DFT results

Within DFT (r2SCAN), TaSb3O8 in Pc (remark: signs depend on the cell's orientation) is found to have an EO coefficient r23 of -4.04 pm/V, an EO coefficient r13 of 3.42 pm/V, an EO coefficient r53 of 3.35 pm/V, an EO coefficient r42 of -2.64 pm/V, an EO coefficient r51 of 1.60 pm/V and an EO coefficient r62 of 1.15 pm/V. Within r2SCAN and r2SCAN+rVV10, Al2ZnTe2Se2 in P1 (remark: signs depend on the cell's orientation) is found to have an EO coefficient r32 of -0.45 pm/V, an EO coefficient r42 of 0.43 pm/V, an EO coefficient r11 of -0.43 pm/V, an EO coefficient r23 of 0.36 pm/V, an EO coefficient r51 of -0.32 pm/V and an EO coefficient r13 of -0.26 pm/V. Within r2SCAN and r2SCAN+rVV10, BGGSe (BaGa2GeSe6) in P1 (remark: signs depend on the cell's orientation) is found to have an EO coefficient r11 of -3.71 pm/V, an EO coefficient r22 of -3.39 pm/V, an EO coefficient r12 of -2.91 pm/V, an EO coefficient r61 of -2.58 pm/V, an EO coefficient r43 of 2.28 pm/V and an EO coefficient r33 of -2.24 pm/V. Within r2SCAN and r2SCAN+rVV10, In2ZnTe2S2 in P1 (remark: signs depend on the cell's orientation) is found to have an EO coefficient r63 of -4.84 pm/V, an EO coefficient r52 of -4.32 pm/V, an EO coefficient r41 of -4.18 pm/V, an EO coefficient r43 of 1.70 pm/V, an EO coefficient r32 of 1.47 pm/V and an EO coefficient r33 of 1.46 pm/V. 3R-tungsten(IV) selenide in R3m was studied in r2SCAN and r2SCAN+rVV10 (remark: signs depend on the cell's orientation), where its EO coefficient r33 equals 1.23 pm/V, its EO coefficient r22 equals 0.47 pm/V, its EO coefficient r51 equals 0.14 pm/V and its EO coefficient r13 equals 0.06 pm/V. Within DFT (r2SCAN), Y2GeMoO8 in I-4 (remark: signs depend on the cell's orientation) is found to have an EO coefficient r41 of -3.03 pm/V, an EO coefficient r63 of -1.81 pm/V, an EO coefficient r51 of -1.03 pm/V and an EO coefficient r13 of -0.80 pm/V. Within DFT (r2SCAN), Y3NbO7 in C2221 (remark: signs depend on the cell's orientation) is found to have an EO coefficient r63 of -1.14 pm/V, an EO coefficient r41 of 0.80 pm/V and an EO coefficient r52 of -0.01 pm/V. KCdCO3F in P-6c2 was studied in DFT (r2SCAN) (remark: signs depend on the cell's orientation), where its EO coefficient r22 equals -3.32 pm/V. Within DFT (r2SCAN), Ga3LaSrO7 in Cmm2 (remark: signs depend on the cell's orientation) is found to have an EO coefficient r51 of -0.82 pm/V, an EO coefficient r42 of 0.41 pm/V, an EO coefficient r33 of 0.40 pm/V, an EO coefficient r13 of 0.26 pm/V and an EO coefficient r23 of 0.05 pm/V. Within DFT (r2SCAN), beta-NaFeO2-type magnesium tin nitride (remark: signs depend on the cell's orientation) is found to have an EO coefficient r33 of 2.06 pm/V, an EO coefficient r23 of -0.76 pm/V, an EO coefficient r42 of -0.50 pm/V, an EO coefficient r13 of -0.42 pm/V and an EO coefficient r51 of -0.26 pm/V. In2TeSe2 in I41md was studied in r2SCAN and r2SCAN+rVV10 (remark: signs depend on the cell's orientation), where its EO coefficient r33 equals -2.42 pm/V, its EO coefficient r51 equals -0.72 pm/V and its EO coefficient r13 equals 0.39 pm/V. Within r2SCAN and r2SCAN+rVV10, GaInMgSe4 in I-4 (remark: signs depend on the cell's orientation) is found to have an EO coefficient r41 of 3.62 pm/V, an EO coefficient r63 of 3.04 pm/V, an EO coefficient r13 of 0.25 pm/V and an EO coefficient r51 of -0.03 pm/V.